Calculated properties

CoPt [P4/nmm]; PBEsol+DMFT; γ$_{el}$ 42.10 mJ/(mol K²)
Nb$_{14}$MoPd [P4/mmm, tetragonal]; r²SCAN; formation energy relative to the convex hull 3 meV/atom; atomization energy per atom 6.31 eV/atom; electronic density of states at the Fermi level N(E$_F$) 0.91 per eV per atom; band-structure Sommerfeld coefficient γ$_{band}$ 34.2 mJ/(mol K²); density ρ 8.87 g/cm3
a-B$_{22.1}$La$_{14.6}$Si$_{2.8}$O$_{60.6}$; r²SCAN+rVV10 (remark: a learned potential made the glass); phonon entropy at 300 K 2.13 k_B per atom; ZPE 98.5 meV/atom
Ba$_7$In(BO$_3$)$_6$ [R$\bar{3}$, rhombohedral]; r²SCAN; vibrational contribution to the entropy at 50 K 86 J/(mol K); vibrational contribution to the entropy at 100 K 253 J/(mol K); vibrational contribution to the entropy at 200 K 531 J/(mol K); vibrational contribution to the entropy at 298 K 739 J/(mol K); vibrational contribution to the entropy at 600 K 1187 J/(mol K); vibrational contribution to the entropy at 1000 K 1562 J/(mol K)
Ca$_5$Sn$_3$H [I4/mcm, tetragonal]; r²SCAN; formation energy relative to the convex hull 0.0 meV/atom; atomization energy per atom 3.27 eV/atom; electronic density of states at the Fermi level N(E$_F$) 0.64 per eV per atom; band-structure Sommerfeld coefficient γ$_{band}$ 13.59 mJ/(mol K²); density ρ 3.72 g/cm3; ΔH$_f$ (incl. SOC) -0.771 eV/atom
BaPd2InGe [P4/nmm]; PBEsol+DMFT; γ$_{el}$ 7.740 mJ/(mol K²)
La$_5$Ag$_3$ [P4/mmm, tetragonal]; r²SCAN; formation energy relative to the convex hull 5 meV/atom; atomization energy per atom 3.73 eV/atom; electronic density of states at the Fermi level N(E$_F$) 0.99 per eV per atom; band-structure Sommerfeld coefficient γ$_{band}$ 18.72 mJ/(mol K²); density ρ 6.90 g/cm3
spinel Ho$_2$CdS$_4$; r²SCAN+rVV10; vibrational contribution to the entropy at 50 K 31.5 J/(mol K); vibrational contribution to the entropy at 100 K 83.3 J/(mol K); vibrational contribution to the entropy at 200 K 172.2 J/(mol K); vibrational contribution to the entropy at 298 K 233.8 J/(mol K); vibrational contribution to the entropy at 600 K 351.4 J/(mol K); vibrational contribution to the entropy at 1000 K 439.6 J/(mol K)
La6GaGe2 [Immm]; r²SCAN; formation energy relative to the convex hull 65 meV/atom; atomization energy per atom 4.41 eV/atom; electronic density of states at the Fermi level N(E$_F$) 0.64 per eV per atom; band-structure Sommerfeld coefficient γ$_{band}$ 13.59 mJ/(mol K²); density ρ 6.27 g/cm3
ScTaAl2 [Pmmm]; r²SCAN; formation energy relative to the convex hull 96 meV/atom; atomization energy per atom 5.13 eV/atom; electronic density of states at the Fermi level N(E$_F$) 0.51 per eV per atom; band-structure Sommerfeld coefficient γ$_{band}$ 4.80 mJ/(mol K²); density ρ 6.56 g/cm3; ΔH$_f$ (incl. SOC) -0.337 eV/atom
popovite (Cu$_5$O$_2$(AsO$_4$)$_2$); harmonic phonons (r²SCAN+U, with PBEsol+U's Born charges); ratio of upper to lower edge of the lowest phonon band gap (r2SCAN+U, 1 if no gap) 1.03; vibrational zero-point energy at the r2SCAN+U level 68.6 meV/atom; phonon entropy at 298 K calculated with r²SCAN+U 350 J/(mol K); harmonic lattice specific heat at T = 298 K at the r²SCAN+U level 318 J/(mol K)
VSb$_4$ [C2/c, monoclinic]; PBEsol+DMFT; γ$_{el}$ 18.415 mJ/(mol K²)
CuAl$_2$; r²SCAN; relative volume of formation -0.16 %; Δ$_f$H -46.23 kJ/mol; ΔE vs. competing phases 0.33 kJ/mol
La$_2$RhIr$_3$ [R$\bar{3}$m, rhombohedral]; r²SCAN; formation energy relative to the convex hull 0.0 meV/atom; atomization energy per atom 6.55 eV/atom; electronic density of states at the Fermi level N(E$_F$) 0.36 per eV per atom; band-structure Sommerfeld coefficient γ$_{band}$ 5.10 mJ/(mol K²); density ρ 13.99 g/cm3; ΔH$_f$ (incl. SOC) -0.769 eV/atom
Nb6AlSb [Pm-3]; PBEsol+DMFT; γ$_{el}$ 36.632 mJ/(mol K²)
TaVB$_4$ [P6/mmm, hexagonal]; PBEsol; frequency of the lowest Γ-point optical mode (negative values denote imaginary frequencies) 180.5 1/cm; average linear thermal expansion coefficient at 300 K 5.545 ppm/K; Grüneisen γ(300 K) 1.609; Cp (300 K) 96.36 J/(mol K); S(298.15 K) 77.64 J/(mol K)
RhPd2 [Immm]; r²SCAN; formation energy relative to the convex hull 60 meV/atom; atomization energy per atom 4.49 eV/atom; electronic density of states at the Fermi level N(E$_F$) 0.69 per eV per atom; band-structure Sommerfeld coefficient γ$_{band}$ 4.89 mJ/(mol K²); density ρ 11.87 g/cm3
Ca3Ru4Si4 [I-43m]; r²SCAN; formation energy relative to the convex hull 39 meV/atom; atomization energy per atom 5.27 eV/atom; electronic density of states at the Fermi level N(E$_F$) 0.24 per eV per atom; band-structure Sommerfeld coefficient γ$_{band}$ 6.3 mJ/(mol K²); density ρ 5.20 g/cm3
ZrNbSb [I4/mmm], (001) surface, 7.4 Å film; PBEsol+DMFT; γ$_{el}$ 4.713 mJ/(mol K²)
NdB$_4$ [P4/mbm, tetragonal]; r²SCAN; heat capacity C$_v$ at 50 K 9.0 J/(mol K); heat capacity C$_v$ at 100 K 22.5 J/(mol K); heat capacity C$_v$ at 200 K 49.5 J/(mol K); heat capacity C$_v$ at 298 K 73.0 J/(mol K); heat capacity C$_v$ at 600 K 106.0 J/(mol K); heat capacity C$_v$ at 1000 K 117.0 J/(mol K)
Y$_2$CoSe [Cmcm, orthorhombic]; r²SCAN; formation energy relative to the convex hull 28 meV/atom; atomization energy per atom 4.94 eV/atom; electronic density of states at the Fermi level N(E$_F$) 0.39 per eV per atom; band-structure Sommerfeld coefficient γ$_{band}$ 3.68 mJ/(mol K²); density ρ 5.75 g/cm3
LaScZn [P4/nmm, tetragonal]; r²SCAN; formation energy relative to the convex hull 29 meV/atom; atomization energy per atom 3.39 eV/atom; electronic density of states at the Fermi level N(E$_F$) 0.77 per eV per atom; band-structure Sommerfeld coefficient γ$_{band}$ 5.46 mJ/(mol K²); density ρ 5.26 g/cm3
Ca$_3$Ni$_2$In$_3$ [C2/m, monoclinic]; r²SCAN; formation energy relative to the convex hull 26 meV/atom; atomization energy per atom 3.26 eV/atom; electronic density of states at the Fermi level N(E$_F$) 0.45 per eV per atom; band-structure Sommerfeld coefficient γ$_{band}$ 8.48 mJ/(mol K²); density ρ 5.09 g/cm3
Pb3GeO8 [Immm]; r²SCAN, quasi-harmonic to first order, at constant pressure, with the electrons' part, if any; C$_P$ (r²SCAN, T = 300 K) 240 J/(mol K)
NaMn$_3$V$_4$O$_{12}$ [C2/m, monoclinic]; r²SCAN+U; formation energy relative to the convex hull 40 meV/atom; electronic density of states at the Fermi level N(E$_F$) 0.10 per eV per atom; band-structure Sommerfeld coefficient γ$_{band}$ 4.8 mJ/(mol K²); density ρ 4.87 g/cm3
CaHf(SO$_4$)$_3$ [R3c, rhombohedral]; r²SCAN; heat capacity C$_v$ at 50 K 70 J/(mol K); heat capacity C$_v$ at 100 K 136 J/(mol K); heat capacity C$_v$ at 200 K 218 J/(mol K); heat capacity C$_v$ at 298 K 274 J/(mol K); heat capacity C$_v$ at 600 K 360 J/(mol K); heat capacity C$_v$ at 1000 K 398 J/(mol K)
Ca2Pd6As3 [P-62m]; r²SCAN; formation energy relative to the convex hull 0.0 meV/atom; atomization energy per atom 4.16 eV/atom; electronic density of states at the Fermi level N(E$_F$) 0.24 per eV per atom; band-structure Sommerfeld coefficient γ$_{band}$ 6.2 mJ/(mol K²); density ρ 7.70 g/cm3
YbZnF$_4$ [P2$_1$/c, monoclinic]; r²SCAN; formation energy relative to the convex hull 112 meV/atom; atomization energy per atom 4.45 eV/atom; electronic density of states at the Fermi level N(E$_F$) 0.93 per eV per atom; band-structure Sommerfeld coefficient γ$_{band}$ 13.14 mJ/(mol K²); density ρ 6.92 g/cm3; ΔH$_f$ (incl. SOC) -3.292 eV/atom
Ag$_3$Sn with 9 of 18 Ag atoms replaced by Pd; r²SCAN; relative volume of formation -9.05 %; Δ$_f$H -0.311 eV/atom; ΔE vs. competing phases 0.050 eV/atom
PtRuAl$_2$ [Fm$\bar{3}$m, cubic]; PBEsol; frequency of the lowest Γ-point optical mode (negative values denote imaginary frequencies) 176.3 1/cm; average linear thermal expansion coefficient at 300 K 8.794 ppm/K; Grüneisen γ(300 K) 2.092; Cp (300 K) 91.48 J/(mol K); S(298.15 K) 107.76 J/(mol K)
Ta$_3$AlC$_2$ [P6$_3$/mmc, hexagonal]; r²SCAN, harmonic, at constant volume; harmonic heat capacity C$_V$ at 298 K (r2SCAN) 116.4 J/(mol K)
TaCl$_4$F [I$\bar{4}$, tetragonal]; r²SCAN+rVV10; heat capacity C$_v$ at 50 K 49.8 J/(mol K); heat capacity C$_v$ at 100 K 85.8 J/(mol K); heat capacity C$_v$ at 200 K 121.2 J/(mol K); heat capacity C$_v$ at 298 K 134.4 J/(mol K); heat capacity C$_v$ at 600 K 145.2 J/(mol K); heat capacity C$_v$ at 1000 K 148.2 J/(mol K)